DFT results

An Ag atom occupying a Zr lattice site in rock-salt ZrC (Fm-3m) (substitution level 1/16) was studied in r2SCAN meta-GGA, where its near-Fermi-level density of states (DOS, window half-width ≈ 0.4 eV) equals 0.206 states/eV per atom. Within r2SCAN+rVV10, Ba2LaIn2Sb4 (C2/m) is found to have an E_f of -0.94 eV atom⁻¹. hP16-WB3 was studied in HSE06 hybrid DFT, where its near-Fermi-level density of states (DOS, window half-width ≈ 0.4 eV) equals 0.063 states/eV per atom. ReP2O7 (P-1) was studied in HSE06 hybrid DFT, where its calculated Eg equals 3.34 eV. Within r2SCAN meta-GGA, NaBaAlTeO6 (F-43m) is found to have a magnetic moment of 0.00 μB/atom. Within DFT (PBEsol), TaTiCN (Imm2) is found to have an atomic volume of 10.5 Å³/atom. Within r2SCAN+D3(BJ)-ATM, a Ge atom occupying a vanadium lattice site in scheelite-type LuVO4 (I4_1/a) (substitution level 1/4) is found to have a ΔE_sub of 4.91 eV. Ba2SrH3O3Br3 (R3) was studied in r2SCAN meta-GGA, where its lattice parameter along the a axis equals 7.574 Å, its cell parameter along the c axis equals 15.38 Å, its ρ_calc equals 4.258 g/cm3, its mean nearest-neighbour distance equals 1.831 Å, its minimum first-shell coordination distance d_min of O equals 0.967 Å and its first-shell O bond distance (max.) equals 0.967 Å.